r2SCAN+rVV10 gives U2AcCs3S9 (P-3m1) a ΔH_f of -1.6 eV/atom. r2SCAN+rVV10 predicts that SnBeAg2S4 (I-42m) has a ΔH_f of -0.5 eV/atom.